First-principles data

## α-SnCsBr3
PBE results
magnetic moment: 0.00 μB/formula unit